Calculated properties

Task: estimate the DFT (r2SCAN) result for Ir2RhNi8 in No. 12.
Answer: local magnetic moment on Rh 0.89 Bohr magnetons and local magnetic moment on Ir 0.65 Bohr magnetons

Q: What does r²SCAN with HSE06 band edges give for lithium on the zinc site in ordered Mg0.75Zn0.25S in No. 215?
A: The ZPL of the conduction-band-to-defect transition (initial charge state 0) is 3.03 eV, the Franck–Condon shift for electron capture at charge 0 is 0.86 eV, the average phonon energy for electron capture in charge state 0 is 31 meV, the Huang–Rhys factor (lower bound) for electron capture in the 0 charge state is 27.8, the classical barrier for nonradiative electron capture in the 0 charge state is 1.37 eV and the emission peak energy for radiative electron capture in charge state 0 is 2.17 eV.

Q: What does DFT (r2SCAN) give for PtPdNi14 in No. 38?
A: The saturation magnetization is 0.72 T and the electron spin polarisation at εF is -67 %.

Task: estimate the DFT (r2SCAN) result for BiPd2La5 in No. 140.
Answer: local magnetic moment on Pd 0.03 Bohr magnetons

Task: estimate the DFT (r2SCAN) result for InCu2LaSi in No. 129.
Answer: stiffness matrix element C11 172 GPa, stiffness matrix element C12 46.0 GPa, stiffness matrix element C13 69.0 GPa, stiffness matrix element C33 147 GPa, stiffness matrix element C44 64.9 GPa and stiffness matrix element C66 54.8 GPa

Q: What does DFT (PBEsol) give for IrAsTe in No. 31?
A: The calculated Eg is 0.00 eV.

Q: What does HSE06 + SOC give for a GaAs0.125P0.5625Sb0.3125/Ge heterostructure grown on Ge(110)?
A: The valence band offset (GaAs0.125P0.5625Sb0.3125 relative to Ge) is -0.390 eV, the calculated band gap Eg of GaAs0.125P0.5625Sb0.3125 is 1.432 eV and the calculated band gap Eg of Ge is 0.716 eV.

Q: What does r²SCAN+rVV10 shifted to the HSE06 gap give for CuBrCl in Cm?
A: The calculated onset–gap separation (E_onset − E_gap) is 0.01 eV, the absorption threshold for vertical transitions at α = 10 μm⁻¹ is 2.56 eV, the linear absorption coefficient (direct transitions, 589 nm) is 0.00 per μm and the ideal solar cell efficiency for a 0.5 μm thick absorber with direct absorption only is 14.4 %.